Simulation summary

Calculations on triclinic LiMoF4 (P-1) with r²SCAN yield a volume of the conventional unit cell (12 atoms) of 132.8 Å³.
Calculations on hexagonal Ba2CuTe3 (P-6) with GGA-PBEsol yield a volume of the conventional unit cell (Z = 1) of 279.6 Å³ and a volume per atom of 46.60 Å³.
Calculations on trigonal Mo2SSe2Te (P3m1) with LDA yield a volume of the conventional unit cell of 119.0 Å³ and a number of formula units Z of 1.
With EAM (force field), we obtain for Ta3W2Mo (Cmmm) a volume of the conventional unit cell (Z = 4) of 402.1 Å³.
With r²SCAN, we obtain for Mn4GaZn (Cmmm) a volume of the conventional unit cell of 136.9 Å³ and a number of atoms in the cell of 12.
With GGA-PBE, we obtain for monoclinic NiAgAl2 (C2/m) a volume of the conventional unit cell (Z = 2) of 117.2 Å³ and a volume per atom of 14.65 Å³.
Calculations on stannite Cu2HgSnSe4 (I-42m) with GGA-PBEsol yield a volume of the conventional unit cell (16 atoms) of 386.2 Å³.
With r²SCAN+rVV10, we obtain for monoclinic HgCdAsBr (P2/m) a volume of the conventional unit cell of 234.7 Å³, a number of formula units Z of 2 and a volume per atom of 29.34 Å³.